DFT results

Q: What does r²SCAN+rVV10 give for CaY3BiSe3 [Pm-3m, No. 221]?
A: The volume of the conventional unit cell is 209.7 Å³ and the number of atoms in the cell is 8.

Q: What does r²SCAN+rVV10 give for As2TeSe2 [P21/c]?
A: The unit cell volume is 556.2 Å³ and the number of formula units Z is 4.

Q: What does DFT-HSE06 give for LuSc2S3 [P-3m1, No. 164]?
A: The unit-cell volume (6 atoms) is 108.7 Å³ and the volume per atom is 18.12 Å³.

Q: What does PBE+D3(BJ) give for PbZnGeS4 [R3m, No. 160]?
A: The volume of the unit cell (hexagonal axes, Z = 3) is 483.3 Å³ and the volume per atom is 23.01 Å³.

Task: estimate the DFT-HSE06 result for Ta3MoO8 [I4/mmm, No. 139].
Answer: unit cell volume 243.6 Å³ and number of formula units Z 2

Q: What does DFT-r2SCAN give for Ru2O5 [C2/c]?
A: The volume of the unit cell (Z = 4) is 296.0 Å³.

Q: What does DFT-HSE06 give for Ba2Ge3SiO10 [Pc, No. 7]?
A: The conventional cell volume (32 atoms) is 523.2 Å³.

Q: What does GFN1-xTB (tight binding) give for Ge3Si [P21/m]?
A: The volume of the conventional unit cell is 189.5 Å³ and the number of formula units Z is 2.